DFT results

- HfGa2-type TiAl2, under 10 GPa pressure: GGA-PBEsol electronic DOS in a window of about ±0.4 eV centered on the Fermi energy 0.415 states/eV per atom
- C12H13CdNO6S2 in P21: r2SCAN+rVV10 electric field gradient V_zz at N -10.4 ×10²¹ V/m², asymmetry parameter η of the N EFG tensor 0.22, unsigned quadrupole coupling constant (QCC) of N 5.12 MHz, highest-frequency N NQR line 4.13 MHz, electric field gradient V_zz at Cd 6.72 ×10²¹ V/m², asymmetry parameter η of the Cd EFG tensor 0.23
- KBa2TcO6 in P21/c: HSE06 hybrid DFT calculated minimum direct energy gap 2.67 eV, calculated band gap with SOC 2.57 eV
- ScMo in Fd-3m: r2SCAN meta-GGA total magnetic moment per atom 0.00 μB/atom
- CaMg14MnO16 in Pmmm: r2SCAN meta-GGA mean combined spin moment of each Mn atom and the polarization it induces 4.95 μB
- Pd3Se2 in R32: r2SCAN meta-GGA (remark: without LO-TO splitting) highest Γ-point phonon frequency 212 cm-1
- Rb8HBr3Cl4 in R-3m: r2SCAN+rVV10 shifted to the HSE06 gap optical absorption edge at 1 μm⁻¹ (direct transitions only) 4.49 eV, calculated optical absorption onset relative to E_g 0.25 eV, optical absorption edge at 10 μm⁻¹ (direct transitions only) 5.33 eV, direct contribution to the absorption coefficient at 589 nm 0.00 per μm, ideal solar cell efficiency η (thickness L = 0.5 μm, direct absorption) 0.0 %
- spinel LiCrGeO4 in Imma: r2SCAN+U shifted to the HSE06 gap refractive index n_a at 589 nm 1.92, refractive index for 589 nm light polarised parallel to the b-axis 1.96, n (E ∥ c, λ = 589 nm) 1.94
- CaCu2GaS4 in I-42m: r2SCAN meta-GGA E_F-referenced center of mass of the occupied S 3p partial DOS -3.49 eV
- Na3TaSe4 in I-42m: MACE-MPA-0 (machine-learned potential) (remark: without LO-TO splitting) highest Γ-point phonon frequency 261 cm-1
- InAl3As2P2 in Pm, keeping the GaAl3As2P2 lattice: HSE06@PBE calculated energy gap 2.06 eV
- Zr5Ag in P4/mmm: r2SCAN meta-GGA formation energy from the elements -0.01 eV/atom
- I-42d CuPN2(110) on F-43m InP(110): r2SCAN+rVV10 with HSE06 band edges valence band offset ΔE_v (positive if lower in the substrate) -0.287 eV, conduction band offset ΔE_c (positive if lower in the substrate) 1.62 eV
- Sc3In2N5 in R-3m: r2SCAN meta-GGA lowest optical phonon frequency at Γ (imaginary shown as negative) 85.71 cm-1, κ_L perpendicular to c at 300 K 13.02 W/m·K
- BaGaBi3 in Pmn21: r2SCAN+rVV10 E_F-referenced center of mass of the occupied Bi 6s partial DOS -10.97 eV, number of electrons in occupied 6p states per Bi atom 3.4, E_F-referenced center of mass of the occupied Bi 6p partial DOS -2.67 eV
- AgTeSe4 in P2/c: r2SCAN+rVV10 number of electrons in occupied 4p states per Se atom 4.3, E_F-referenced center of mass of the occupied Se 4p partial DOS -3.37 eV
- Hf-Si-Al-O glass (cation ratio Hf:Si:Al = 55:34:11): r2SCAN+rVV10 (remark: a learned potential made the glass) volumetric mass density 6.25 g cm⁻³
- CoNi3Mn2 in P2/m, keeping the CoNi3Al2 lattice: SevenNet-l3i5 (machine-learned potential) lowest optical phonon frequency at Γ (imaginary shown as negative) 94.50 cm-1
- Pt2In3 in P-3m1: r2SCAN meta-GGA maximum phonon wavenumber 188 cm-1, phonon band centre 109 cm-1, θ_D (from mean phonon frequency) 210 K, widest phononic band gap 0 cm-1, zero-point energy correction 20.3 meV/atom, specific heat at constant volume at 298 K 0.165 J g⁻¹ K⁻¹
- SrRhF5 in C2/c: r2SCAN meta-GGA number of electrons in occupied 4d states per Rh atom 7.0, Rh 4d-band center vs. VBM (occupied states) -2.04 eV, number of electrons in occupied 2p states per F atom 5.6, F 2p-band center vs. VBM (occupied states) -4.29 eV
- Mg3In2S6 in R3, at 600 K: r2SCAN+rVV10 κ_L along a 1.9 W/m·K, κ_L along b 1.9 W/m·K, lattice thermal conductivity along the c axis 2.1 W/m·K
- BaCu2SnSeS3 in P1: r2SCAN+rVV10 (remark: without LO-TO splitting) highest Γ-point phonon frequency 371 cm-1
- CsTaTeO6 in Imma: HSE06 hybrid DFT calculated minimum direct energy gap 4.57 eV
- BeIn2Te4 in I-4: HSE06 hybrid DFT calculated energy gap 1.73 eV
- MgSi23 in Pm-3n: r2SCAN meta-GGA Mg RMS displacement per axis at 298 K 0.207 angstrom, Si RMS displacement per axis at 298 K 0.080 angstrom
- Si2BGe in C2/m: r2SCAN meta-GGA average Fermi velocity 8.963 10⁵ m/s
- Au2In in I4/mmm: r2SCAN meta-GGA shear modulus G 10.8 GPa, elastic modulus (E) 31.1 GPa, negative ratio of transverse to axial strain 0.45, crystal density 14.5 g cm⁻³, bulk modulus B 88.0 GPa, universal anisotropy index A^U 20
- RbSeO2F in P21/m: r2SCAN shifted to the HSE06 gap n(589 nm) at 20° from c 1.54, RI at 589 nm (vibration direction 36° from a) 1.65, refractive index for 589 nm light polarised parallel to the b-axis 1.72
- Cs2CaPuI6 in Fm-3m: r2SCAN+rVV10 shifted to the HSE06 gap direct contribution to the absorption coefficient at 589 nm 4.7 per μm, ideal solar cell efficiency η (thickness L = 0.5 μm, direct absorption) 28.5 %
- Pm-3m SrTiO3(110) on Pbam Pb3O4(100): r2SCAN+rVV10 with HSE06 band edges valence band offset ΔE_v (positive if lower in the substrate) -0.66 eV, conduction band offset ΔE_c (positive if lower in the substrate) 0.94 eV
- film of Tl(0001) on Ta2O5(111): r2SCAN+rVV10 (remark: this method failed a lab check: a work of adhesion's change between two substrates) W_sep 0.49 J m⁻², work of adhesion (capped at twice the metal surface energy) 0.49 J m⁻², equilibrium wetting angle θ_eq 88 degrees
- LiSi2BO6 in Ibam: r2SCAN meta-GGA formation energy from the elements -2.83 eV/atom